First-principles data

[HSE06] PrTe2Se in Cmcm (remark: 4f levels left out): computed energy band gap = 0.00 eV
[r²SCAN] Ca2Cu3Si5 in Ibam: Ca-site V_zz = 1.42 ×10²¹ V/m², Ca quadrupolar asymmetry parameter η_Q = 0.38, magnitude of the Ca quadrupole coupling constant = 1.40 MHz, highest-frequency Ca NQR line = 0.296 MHz
[PBEsol with spin–orbit coupling] PdTe2 (palladium ditelluride) in P-3m1: maximum phonon energy = 23 meV
[r²SCAN] ScAgGa in Imm2: Ag-site V_zz = 13.0 ×10²¹ V/m², Ag quadrupolar asymmetry parameter η_Q = 0.02, Ga-site V_zz = 6.11 ×10²¹ V/m², Ga quadrupolar asymmetry parameter η_Q = 0.04, magnitude of the Ga quadrupole coupling constant = 25.3 MHz, highest-frequency Ga NQR line = 12.6 MHz
[r²SCAN] Na2PaPuS4 in P2/m: mean atoms-in-molecules (AIM) basin volume for Na = 9.4 Å³, mean atoms-in-molecules (AIM) basin volume for Pa = 20.9 Å³, mean atoms-in-molecules (AIM) basin volume for Pu = 21.1 Å³, mean atoms-in-molecules (AIM) basin volume for S = 31.8 Å³
[r²SCAN+rVV10 with HSE06 band edges] La3CuSiSe7 in P63, Al at the Si position, at the allowed chemical potentials that minimize its formation energy: defect formation energy at the valence band maximum (q = +1) = 0.89 eV, defect formation energy at the valence band maximum (q = 0) = 0.53 eV, defect formation energy at the valence band maximum (q = -1) = 0.59 eV
[r²SCAN shifted to the HSE06 gap] ordered Cs0.5Na0.5C in Pbcm: static index of refraction (electronic only) = 1.72, clamped-ion dielectric permittivity ε(∞) = 2.95, refractive index at 589 nm = 1.75, birefringence in the long-wavelength limit = 0.125, double refraction for 589 nm light = 0.139, Abbe value = 30
[PBEsol] YAgBi2 in P4/nmm: electrical resistivity of a square nanowire 8 nm wide at 300 K = 41.6 micro-ohm cm
[SCAN0] LuTiNO2 in I212121: computed direct band gap = 3.769 eV
[r²SCAN+U] MnPtCr2O8 in Cmmm: shear modulus = 104 GPa, E-modulus = 273 GPa, Poisson's coefficient ν = 0.31, density = 6.80 g/cm^3, incompressibility K = 240 GPa, elastic anisotropy index Aᵁ = 3.1
[PBEsol] Ti4ZnC2P in P-6m2: volume = 12.8 Å^3/atom
[r²SCAN+rVV10] C16H13CuIN2P in P-1: Cu-site V_zz = 3.35 ×10²¹ V/m², Cu quadrupolar asymmetry parameter η_Q = 0.58, magnitude of the Cu quadrupole coupling constant = 17.8 MHz, highest-frequency Cu NQR line = 9.39 MHz, P-site V_zz = -9.72 ×10²¹ V/m², P quadrupolar asymmetry parameter η_Q = 0.08
[G₀W₀@r²SCAN] GaGe2 in I41/amd: excited-electron lifetime at 2 eV from one-shot GW = 10.7 fs, electron inelastic mean free path λ at 2 eV in the G0W0 approximation = 6.9 nm, electron inelastic mean free path λ at 5 eV in the G0W0 approximation = 2.2 nm, G0W0 hole lifetime at 2 eV = 3.1 fs, G0W0 hole inelastic mean free path at 2 eV = 1.8 nm
[r²SCAN+rVV10] Sr3Ga2As4 in C2/c: incompressibility = 50 GPa
[r²SCAN+rVV10] NiAl (110)/CaO (001) interface: interfacial distance = 2.48 Å
[HSE06] CuTiPSe5 in P-1, Br on Se's site, site 2i at 0.06 0.23 0.53: (1+/0) donor level above the valence band = 0.15 eV, (1+/0) donor level below the conduction band = 0.78 eV